Computed values

compound & space group & method & result \\
\hline
AsBaMnP & I4/mmm, no. 139 & MACE-MPA-0 (machine-learned potential) & unit-cell volume 349.0 Å³; number of formula units Z 4 \\
Pb$_3$Se$_3$SnTe & Amm2, no. 38 & DFT-PBEsol & unit cell volume (Z = 2) 465.1 Å³; volume per atom 29.07 Å³ \\
Ta3Ir12Ge2 & Cm & DFT-r2SCAN & cell volume (68 atoms) 1023 Å³ \\
LaO & Fm-3m, no. 225 & DFT-r2SCAN & conventional cell volume (Z = 4) 136.0 Å³ \\
Li$_2$S$_4$SbSc & C2/m, no. 12 & DFT-PBEsol & volume of the unit cell (Z = 2) 297.1 Å³ \\
AsCl$_5$Rb$_2$ & I4mm, no. 107 & PET-MAD-S 1.6 (machine-learned potential) & unit-cell volume 498.6 Å³; number of formula units Z 2 \\
Ag$_2$I$_4$InNa & P2/m, no. 10 & DFT-PBEsol & conventional cell volume 249.5 Å³; number of atoms in the cell 8 \\
GePtTi & P-6m2, no. 187 & AM05 & unit cell volume 44.95 Å³; number of atoms in the cell 3 \\
Ba$_2$CdO$_6$Zn$_3$ & C2, no. 5 & DFT-PBEsol & conventional cell volume 330.6 Å³; number of formula units Z 2 \\
A15 GaNb$_3$ & - & DFT-r2SCAN & volume of the conventional unit cell 137.4 Å³; number of atoms in the cell 8 \\
Ga$_2$Sr & I4$_1$/amd, no. 141 & vdW-DF2 & unit-cell volume 337.2 Å³; number of atoms in the cell 12; volume per atom 28.10 Å³ \\
AgAl$_5$Te$_8$ & F-43m, no. 216 & r²SCAN+rVV10 & cell volume (56 atoms) 1564 Å³; volume per atom 27.92 Å³ \\